{"formula": "wurtzite gallium antimonide", "sg": "P6_3mc", "xc": "MACE-MPA-0+D3(BJ) (machine-learned potential)", "volume of the conventional unit cell [Å³]": 114.5, "number of atoms in the cell": 4, "volume per atom [Å³]": 28.63}